First-principles data

r²SCAN gives NaGa(TeO3)2 [Pbca, no. 61] a field gradient Vzz (Na) of 0.98 ×10²¹ V/m², a field gradient's asymmetry (Na) of 0.94, a quadrupole coupling size (Na) of 2.47 MHz, a highest NQR line (Na) of 1.41 MHz, a field gradient Vzz (Ga) of -3.78 ×10²¹ V/m² and a field gradient's asymmetry (Ga) of 0.59. r²SCAN+rVV10 predicts that NH4AsO2 [P21/c, no. 14] has a field gradient Vzz (N) of 0.63 ×10²¹ V/m², a field gradient's asymmetry (N) of 0.58, a quadrupole coupling size (N) of 0.310 MHz, a highest NQR line (N) of 0.277 MHz, a field gradient Vzz (As) of -29.6 ×10²¹ V/m² and a field gradient's asymmetry (As) of 0.37. r²SCAN+U predicts that K2Cu3(SeO3)4 [P-1, no. 2] has a field gradient Vzz (K) of 1.72 ×10²¹ V/m², a field gradient's asymmetry (K) of 0.54, a quadrupole coupling size (K) of 2.51 MHz and a highest NQR line (K) of 1.32 MHz. r²SCAN+rVV10 predicts that CsCoAmS3 [Cmcm] has a field gradient Vzz (Cs) of 6.54 ×10²¹ V/m², a field gradient's asymmetry (Cs) of 0.92, a quadrupole coupling size (Cs) of 0.542 MHz, a highest NQR line (Cs) of 0.105 MHz, a field gradient Vzz (Co) of 3.16 ×10²¹ V/m² and a field gradient's asymmetry (Co) of 0.88. r²SCAN predicts that Tl2TiF6 [P-3m1] has a field gradient Vzz (Tl) of 1.00 ×10²¹ V/m², a field gradient's asymmetry (Tl) of 0.00, a field gradient Vzz (Ti) of 1.11 ×10²¹ V/m², a field gradient's asymmetry (Ti) of 0.00, a quadrupole coupling size (Ti) of 6.64 MHz and a highest NQR line (Ti) of 1.42 MHz. r²SCAN gives SmCdTl [P63/mmc, no. 194] a field gradient Vzz (Cd) of 8.97 ×10²¹ V/m², a field gradient's asymmetry (Cd) of 0.02, a field gradient Vzz (Tl) of 14.2 ×10²¹ V/m² and a field gradient's asymmetry (Tl) of 0.03. r²SCAN predicts that Ca2In8Al [P4/mmm, no. 123] has a field gradient Vzz (Al) of 0.02 ×10²¹ V/m². r²SCAN+rVV10 gives CaLaTe2 [R-3m] a field gradient Vzz (Ca) of 0.05 ×10²¹ V/m², a field gradient's asymmetry (Ca) of 0.00, a quadrupole coupling size (Ca) of 0.049 MHz, a highest NQR line (Ca) of 0.011 MHz, a field gradient Vzz (La) of -0.88 ×10²¹ V/m² and a field gradient's asymmetry (La) of 0.00. r²SCAN+rVV10 gives Ag2MnSbSe4 [Pmn21] a field gradient Vzz (Sb) of 1.39 ×10²¹ V/m², a field gradient's asymmetry (Sb) of 0.12, a quadrupole coupling size (Sb) of 18.3 MHz and a highest NQR line (Sb) of 5.46 MHz. r²SCAN gives Ba2PdAuAl6 [R-3m, no. 166] a field gradient Vzz (Ba) of -12.4 ×10²¹ V/m², a field gradient's asymmetry (Ba) of 0.00, a quadrupole coupling size (Ba) of 70.8 MHz, a highest NQR line (Ba) of 35.4 MHz and a field gradient's asymmetry (Pd) of 0.00. r²SCAN gives Ca7TiN6 [Ibam, no. 72] a field gradient Vzz (Ti) of 6.10 ×10²¹ V/m², a field gradient's asymmetry (Ti) of 0.01, a quadrupole coupling size (Ti) of 36.4 MHz and a highest NQR line (Ti) of 7.81 MHz. r²SCAN+rVV10 predicts that MnVSe4 [P2/m, no. 10] has a field gradient Vzz (Mn) of 1.93 ×10²¹ V/m², a field gradient's asymmetry (Mn) of 0.10, a quadrupole coupling size (Mn) of 15.4 MHz, a highest NQR line (Mn) of 4.61 MHz, a field gradient Vzz (V) of 3.97 ×10²¹ V/m² and a field gradient's asymmetry (V) of 0.68. r²SCAN+rVV10 gives C5H13ClN2O [P21, no. 4] a field gradient Vzz (O) of -14.0 ×10²¹ V/m², a field gradient's asymmetry (O) of 0.36, a quadrupole coupling size (O) of 8.69 MHz, a highest NQR line (O) of 2.54 MHz, a field gradient Vzz (Cl) of -2.65 ×10²¹ V/m² and a field gradient's asymmetry (Cl) of 0.74. r²SCAN+U predicts that Ni2P5O16 [P2/c, no. 13] has a field gradient Vzz (Ni) of 5.01 ×10²¹ V/m², a field gradient's asymmetry (Ni) of 0.64, a quadrupole coupling size (Ni) of 19.6 MHz and a highest NQR line (Ni) of 10.5 MHz. r²SCAN gives Cu5P [C2/m, no. 12] a field gradient Vzz (P) of -0.72 ×10²¹ V/m² and a field gradient's asymmetry (P) of 0.54. r²SCAN predicts that La3CuIn3Ge2 [P-62m, no. 189] has a field gradient Vzz (Ge) of -13.3 ×10²¹ V/m², a field gradient's asymmetry (Ge) of 0.00, a quadrupole coupling size (Ge) of 63.0 MHz and a highest NQR line (Ge) of 10.5 MHz. r²SCAN+rVV10 gives C10H24Br2GeP2 [C2/c, no. 15] a field gradient Vzz (Br) of 20.9 ×10²¹ V/m², a field gradient's asymmetry (Br) of 0.03, a quadrupole coupling size (Br) of 156 MHz and a highest NQR line (Br) of 77.9 MHz. r²SCAN gives CaPd2Sb [R-3m, no. 166] a field gradient Vzz (Ca) of -2.77 ×10²¹ V/m², a field gradient's asymmetry (Ca) of 0.00, a quadrupole coupling size (Ca) of 2.73 MHz, a highest NQR line (Ca) of 0.585 MHz, a field gradient Vzz (Pd) of 9.11 ×10²¹ V/m² and a field gradient's asymmetry (Pd) of 0.00. r²SCAN gives YMg11Pd [C2/m, no. 12] a field gradient Vzz (Y) of -0.63 ×10²¹ V/m², a field gradient's asymmetry (Y) of 0.59, a field gradient Vzz (Pd) of -2.21 ×10²¹ V/m², a field gradient's asymmetry (Pd) of 0.23, a quadrupole coupling size (Pd) of 35.2 MHz and a highest NQR line (Pd) of 10.4 MHz. r²SCAN gives SrCdGe [Pnma, no. 62] a field gradient Vzz (Ge) of 7.07 ×10²¹ V/m², a field gradient's asymmetry (Ge) of 0.91, a quadrupole coupling size (Ge) of 33.5 MHz and a highest NQR line (Ge) of 5.19 MHz. r²SCAN predicts that Sr8Mg2In [Imm2, no. 44] has a field gradient Vzz (Mg) of -0.48 ×10²¹ V/m², a field gradient's asymmetry (Mg) of 0.29, a quadrupole coupling size (Mg) of 2.30 MHz, a highest NQR line (Mg) of 0.680 MHz, a field gradient Vzz (In) of -6.62 ×10²¹ V/m² and a field gradient's asymmetry (In) of 0.12. r²SCAN gives La5Ru3Ga2 [I213, no. 199] a field gradient Vzz (Ru) of -15.8 ×10²¹ V/m², a field gradient's asymmetry (Ru) of 0.80, a quadrupole coupling size (Ru) of 176 MHz, a highest NQR line (Ru) of 48.1 MHz, a field gradient Vzz (Ga) of 6.96 ×10²¹ V/m² and a field gradient's asymmetry (Ga) of 0.00. r²SCAN predicts that ScTiCu4ZnAl [P4/mmm, no. 123] has a field gradient Vzz (Zn) of 1.38 ×10²¹ V/m², a field gradient's asymmetry (Zn) of 0.00, a quadrupole coupling size (Zn) of 4.06 MHz, a highest NQR line (Zn) of 1.22 MHz, a field gradient Vzz (Al) of -0.39 ×10²¹ V/m² and a field gradient's asymmetry (Al) of 0.00. r²SCAN predicts that KGaH2 [Pnma] has a field gradient Vzz (K) of 1.16 ×10²¹ V/m², a field gradient's asymmetry (K) of 0.03, a quadrupole coupling size (K) of 1.69 MHz, a highest NQR line (K) of 0.845 MHz, a field gradient Vzz (Ga) of 5.98 ×10²¹ V/m² and a field gradient's asymmetry (Ga) of 0.54.